{"compound": "AcPt2Pb", "space_group": "Imma, #74", "method": "r²SCAN+rVV10", "unit cell volume (Z = 4) [Å³]": 397.3, "volume per atom [Å³]": 24.83}
{"compound": "PtCuSn2", "space_group": "P-3m1", "method": "LDA", "unit cell volume [Å³]": 75.08, "number of atoms in the cell": 4, "volume per atom [Å³]": 18.77}
{"compound": "Ba3TiSnS7", "space_group": "P63, #173", "method": "r²SCAN+rVV10", "unit cell volume (24 atoms) [Å³]": 678.0}
{"compound": "YZrPSe", "space_group": "R3m", "method": "LDA", "unit cell volume (hexagonal axes) [Å³]": 243.7, "number of formula units Z": 3}
{"compound": "TaNbGe", "space_group": "Fmmm, #69", "method": "r2SCAN", "unit cell volume [Å³]": 405.2, "number of formula units Z": 8}
{"compound": "BeCdZn2Se4", "space_group": "R3m, #160", "method": "PBEsol", "unit cell volume (hexagonal axes) [Å³]": 535.4, "number of atoms in the cell": 24}
{"compound": "HfNb2Ga4", "space_group": "I4/mmm, #139", "method": "r2SCAN", "unit cell volume [Å³]": 236.7, "number of formula units Z": 2}
{"compound": "Ag2InGaTe4", "space_group": "I-4, #82", "method": "HSE06", "unit cell volume [Å³]": 520.5, "number of formula units Z": 2}
{"compound": "TaSn2S6", "space_group": "P-3m1", "method": "rVV10", "unit cell volume [Å³]": 201.3, "number of formula units Z": 1}
{"compound": "NbFe6Ge6", "space_group": "P6/mmm, #191", "method": "r2SCAN", "unit cell volume [Å³]": 176.9, "number of atoms in the cell": 13, "volume per atom [Å³]": 13.61}
{"compound": "YWO4", "space_group": "Cmmm, #65", "method": "r²SCAN+U", "unit cell volume [Å³]": 156.8, "number of atoms in the cell": 12}
{"compound": "YSc3Ag4", "space_group": "Im-3m, #229", "method": "PBEsol", "unit cell volume [Å³]": 324.5, "number of formula units Z": 2, "volume per atom [Å³]": 20.28}